DFT results

Task: estimate the r²SCAN result for Ba2AgCuP2 (P-6m2).
Answer: conventional cell volume (Z = 1) 149.4 Å³

Q: What does PBE give for MgMn4O5 (I-4m2)?
A: The conventional cell volume is 252.0 Å³ and the number of atoms in the cell is 20.

Task: estimate the SevenNet-l3i5+D3(BJ) (machine-learned potential) result for MgPbBr4 (P2/m).
Answer: conventional cell volume 185.0 Å³ and number of atoms in the cell 6

Task: estimate the r²SCAN result for PdGa6 (P4/mmm).
Answer: conventional cell volume (Z = 1) 124.4 Å³